First-principles data

Y2Rh5P2 (space group P4/mmm), neutral Rh vacancy (14-fold site), 36-atom cell, from the pure elements by r2SCAN meta-GGA => formation energy E_f 1.39 eV